Computed values

YAuIn$_2$ in P4/mmm, no. 123 by DFT (r2SCAN) -> NN In–In separation 3.16 Å, first-neighbor distance r(Y–Au) 3.16 Å
CuMnGeS$_4$ in Imma, no. 74 by DFT (r2SCAN) -> first-neighbor distance r(Cu–S) 2.25 Å, first-neighbor distance r(Mn–S) 2.39 Å, first-neighbor distance r(Ge–S) 2.41 Å
Ta$_2$NbGa in P4/mmm, no. 123 by DFT (r2SCAN) -> first-neighbor distance r(Ta–Ga) 2.80 Å, first-neighbor distance r(Ta–Nb) 2.84 Å
cobalt disilicide in Cmce, no. 64 by DFT (r2SCAN) -> first-neighbor distance r(Co–Si) 2.31 Å
Nb$_2$ZnC in P6$_3$/mmc, no. 194 by DFT (r2SCAN) -> first-neighbor distance r(Nb–C) 2.18 Å, first-neighbor distance r(Nb–Zn) 2.85 Å
CaMgAg2Ga2 in P-3m1 by DFT (r2SCAN) -> first-neighbor distance r(Ag–Ga) 2.59 Å, first-neighbor distance r(Mg–Ag) 2.91 Å, first-neighbor distance r(Ca–Ga) 3.25 Å
RbNaMgBr4 in P21/m by r2SCAN+rVV10 -> first-neighbor distance r(Mg–Br) 2.45 Å, first-neighbor distance r(Na–Br) 2.92 Å, first-neighbor distance r(Rb–Br) 3.30 Å
Fr$_2$KGdF$_6$ in P$\bar{1}$, no. 2 by DFT (r2SCAN) -> first-neighbor distance r(Gd–F) 2.22 Å, first-neighbor distance r(K–F) 2.58 Å, first-neighbor distance r(Fr–F) 3.26 Å
K$_4$NaNp$_3$O$_{12}$ in Im$\bar{3}$m, no. 229 by DFT (r2SCAN) -> first-neighbor distance r(Np–O) 1.87 Å, first-neighbor distance r(Na–O) 2.41 Å, first-neighbor distance r(K–O) 3.03 Å
Au$_5$In$_2$Ga$_2$ in C2/m, no. 12 by DFT (r2SCAN) -> first-neighbor distance r(Au–Ga) 2.58 Å, first-neighbor distance r(Au–In) 2.82 Å
TlAgSn$_2$Cl$_6$ in P1, no. 1 by r2SCAN+rVV10 -> first-neighbor distance r(Sn–Cl) 2.52 Å, first-neighbor distance r(Ag–Cl) 2.67 Å, first-neighbor distance r(Tl–Cl) 3.19 Å
HfVNi2Cu2Al2 in P-4m2 by DFT (r2SCAN) -> first-neighbor distance r(Cu–Al) 2.51 Å, first-neighbor distance r(Ni–Al) 2.51 Å, first-neighbor distance r(V–Cu) 2.51 Å, first-neighbor distance r(V–Ni) 2.51 Å, first-neighbor distance r(Hf–Cu) 2.65 Å
Sc$_2$AgS in Cmcm, no. 63 by DFT (r2SCAN) -> first-neighbor distance r(Sc–S) 2.53 Å, NN Ag–Ag separation 2.74 Å
ameghinite (NaB$_3$O$_3$(OH)$_4$) by DFT (r2SCAN) -> first-neighbor distance r(H–O) 0.98 Å, first-neighbor distance r(B–O) 1.35 Å, first-neighbor distance r(Na–O) 2.38 Å
KBaGdMo$_3$O$_{12}$ in C2, no. 5 by DFT (r2SCAN) -> first-neighbor distance r(Mo–O) 1.74 Å, first-neighbor distance r(Gd–O) 2.34 Å, first-neighbor distance r(Ba–O) 2.68 Å, first-neighbor distance r(K–O) 2.71 Å
Sc$_2$RhPt in Fm$\bar{3}$m, no. 225 by DFT (r2SCAN) -> first-neighbor distance r(Sc–Pt) 2.81 Å, first-neighbor distance r(Sc–Rh) 2.81 Å
Fe3Ge2O8 in P21/c by r2SCAN+U -> first-neighbor distance r(Ge–O) 1.73 Å, first-neighbor distance r(Fe–O) 1.97 Å
nitryl hexafluoroantimonate in Cmmm, no. 65 by r2SCAN+rVV10 -> first-neighbor distance r(N–O) 1.11 Å, first-neighbor distance r(Sb–F) 1.88 Å
Co$_3$CrO$_8$ in Cc, no. 9 by r2SCAN+U -> first-neighbor distance r(Co–O) 1.83 Å, first-neighbor distance r(Cr–O) 1.86 Å
Zr$_2$Cr$_4$Si$_5$ in Ibam, no. 72 by DFT (r2SCAN) -> NN Si–Si separation 2.34 Å, first-neighbor distance r(Cr–Si) 2.40 Å, first-neighbor distance r(Zr–Si) 2.65 Å
Sc2PdS in Cmcm by DFT (r2SCAN) -> first-neighbor distance r(Sc–S) 2.59 Å, first-neighbor distance r(Sc–Pd) 2.67 Å
LaCu6Au6 in Immm by DFT (r2SCAN) -> NN Cu–Cu separation 2.59 Å, first-neighbor distance r(Cu–Au) 2.63 Å, first-neighbor distance r(La–Au) 3.04 Å
VNi6Sn in P4/mmm by DFT (r2SCAN) -> NN Ni–Ni separation 2.45 Å, first-neighbor distance r(V–Ni) 2.45 Å, first-neighbor distance r(Ni–Sn) 2.56 Å
Li$_3$MnV$_2$Se$_6$ in C2/m, no. 12 by DFT (r2SCAN) -> first-neighbor distance r(V–Se) 2.47 Å, first-neighbor distance r(Mn–Se) 2.59 Å, first-neighbor distance r(Li–Se) 2.67 Å